Calculated properties

Task: estimate the r²SCAN + SOC result for mobile electrons in chalcopyrite-type CuN2P.
Answer: peak τ-scaled power factor σS²/τ at 300 K under the constraint abs(S) ≥ 100 μV K⁻¹ 2.8 ×10¹⁰ W/(m K² s), peak τ-scaled power factor σS²/τ at 600 K under the constraint abs(S) ≥ 100 μV K⁻¹ 9.4 ×10¹⁰ W/(m K² s) and peak τ-scaled power factor σS²/τ at 900 K under the constraint abs(S) ≥ 100 μV K⁻¹ 22 ×10¹⁰ W/(m K² s)

Q: What does DFT-r2SCAN give for GeIrTi in Pnma, No. 62?
A: The ε2^inter(0.5 eV) is 20, the ε2^inter(0.75 eV) is 18, the ε2^inter(1 eV) is 28, the ε2^inter(1.25 eV) is 30, the ε2^inter(1.5 eV) is 30 and the ε2^inter(2 eV) is 23.

Task: estimate the DFT-r2SCAN result for the (0001) surface of MgAg4Al2 in R-3m (20.8 Å film).
Answer: workfunction 3.9 eV

Q: What does DFT-r2SCAN give for 1T-platinum ditelluride?
A: The critical temperature for superconductivity with Coulomb parameter μ* = 0.10 is 0.15 K and the critical temperature for superconductivity with Coulomb parameter μ* = 0.16 is 0.00 K.

Task: estimate the DFT-r2SCAN result for HoMnSi in Pnma, No. 62.
Answer: modulus of rigidity 59.6 GPa, elastic modulus (E) 146 GPa, Poisson coefficient 0.22, density ρ 7.33 g/cm^3, B 85.9 GPa and elastic anisotropy index Aᵁ 0.61

Q: What does DFT-r2SCAN give for ordered Mg0.5Hg0.5S in P3m1, No. 156?
A: The specific isochoric heat capacity cv at T = 298 K is 0.315 J/g·K.

Task: estimate the DFT-r2SCAN result for Cu3Se8 in R-3, No. 148.
Answer: Cu 3d PDOS at EF (states/eV/Cu atom) 0.59 and Se 4p PDOS at EF (states/eV/Se atom) 0.80

Q: What does DFT-r2SCAN give for Ge5Nb4Pt5 in I-4, No. 82?
A: The energy separation between the two highest valence bands is 0.07 eV.

Q: What does DFT-r2SCAN give for v_O-mediated C_O diffusion in hafnia in Pca2_1, No. 29 (polar orthorhombic, 2- charge state)?
A: The energy barrier for migration along [0 0 1] is 3.01 eV, the maximum saddle-point energy of jumps in which the solute moves is 3.01 eV, the upper bound on the migration barrier in the (1 0 0) plane is 3.05 eV and the upper bound on the 3D migration barrier is 3.14 eV.

Task: estimate the DFT-HSE06 result for interstitial Cu in Te2SeO7 in Pmn21.
Answer: (0/-1) thermodynamic transition level above the valence band edge 2.13 eV and (0/-1) thermodynamic transition level below the conduction band edge 2.42 eV

Q: What does DFT-r2SCAN give for ScY2Zn3 in P-3m1, No. 164?
A: The nearest-neighbour Y–Zn distance is 2.94 Å and the nearest-neighbour Sc–Zn distance is 3.03 Å.

Task: estimate the DFT-r2SCAN result for barium tetraborate in Pnma, No. 62.
Answer: energy separation between the two highest valence bands 0.00 eV